PBE run on orthorhombic LuNiAl4 (space group Cmcm) finished: formation energy from the elements = -0.52 eV/atom
PBEsol run on Y3As2P (space group Immm) finished: formation energy from the elements = -1.61 eV/atom